DFT results

r2SCAN+rVV10 predicts that monolayer GaS on Ru(10-11) has an unrelaxed separation energy per unit area of 1.258 J m⁻², a sheet-to-surface distance of 2.066 Å, a work function Φ of the contact of 5.076 eV and a VL shift on addition of the two-dimensional layer of -0.687 eV.
r2SCAN+rVV10 predicts that 1L-GaSe contacted by ZrC(100) has an unrelaxed separation energy per unit area of 0.515 J m⁻², a sheet-to-surface distance of 3.06 Å, a work function Φ of the contact of 3.99 eV and a VL shift on addition of the two-dimensional layer of -0.149 eV.
r2SCAN+rVV10 predicts that monolayer α-In2Se3 (octahedral In down) on Ni(111) (remark: the sheet didn't stay whole) has an unrelaxed separation energy per unit area of 1.97 J m⁻², a sheet-to-surface distance of 1.99 Å, a work function Φ of the contact of 4.99 eV and a VL shift on addition of the two-dimensional layer of -0.883 eV.
r2SCAN+rVV10 predicts that 1L-HfS2 contacted by AuIn2(111) has an unrelaxed separation energy per unit area of 0.527 J m⁻², a sheet-to-surface distance of 2.609 Å, a work function Φ of the contact of 4.199 eV and a VL shift on addition of the two-dimensional layer of 0.886 eV.
r2SCAN+rVV10 gives 1L-InSe contacted by WSi2(110) (remark: the sheet didn't stay whole) an unrelaxed separation energy per unit area of 1.107 J m⁻², a sheet-to-surface distance of 2.608 Å and a work function Φ of the contact of 4.247 eV.
r2SCAN+rVV10 gives monolayer MoSe2 on TaC(100) an unrelaxed separation energy per unit area of 0.652 J m⁻², a sheet-to-surface distance of 3.072 Å, a work function Φ of the contact of 3.646 eV and a VL shift on addition of the two-dimensional layer of 0.482 eV.
r2SCAN+rVV10 predicts that monolayer α-In2Se3 (tetrahedral In down) on Pb(110) has an unrelaxed separation energy per unit area of 0.337 J m⁻², a sheet-to-surface distance of 3.03 Å, a work function Φ of the contact of 3.77 eV and a VL shift on addition of the two-dimensional layer of 1.73 eV.
r2SCAN+rVV10 gives monolayer PdSe2 on Ru(10-11) (remark: the sheet didn't stay whole) an unrelaxed separation energy per unit area of 4.298 J m⁻², a sheet-to-surface distance of 1.744 Å, a work function Φ of the contact of 5.092 eV and a VL shift on addition of the two-dimensional layer of 0.174 eV.
r2SCAN+rVV10 predicts that 1L-GeSe contacted by IrTe2 has an unrelaxed separation energy per unit area of 0.397 J m⁻², a sheet-to-surface distance of 3.254 Å, a work function Φ of the contact of 5.069 eV and a VL shift on addition of the two-dimensional layer of -0.203 eV.
r2SCAN+rVV10 predicts that monolayer WSSe (S side down) on 1T-TaS2 has an unrelaxed separation energy per unit area of 0.309 J m⁻², a sheet-to-surface distance of 3.244 Å and a work function Φ of the contact of 5.187 eV.
r2SCAN+rVV10 gives monolayer MoSe2 on Ta(111) an unrelaxed separation energy per unit area of 1.867 J m⁻², a sheet-to-surface distance of 2.045 Å, a work function Φ of the contact of 3.711 eV and a VL shift on addition of the two-dimensional layer of 0.746 eV.
r2SCAN+rVV10 predicts that 1L-MoSSe (S side down) contacted by IrTe2 has an unrelaxed separation energy per unit area of 0.329 J m⁻², a sheet-to-surface distance of 3.29 Å, a work function Φ of the contact of 5.12 eV and a VL shift on addition of the two-dimensional layer of -0.851 eV.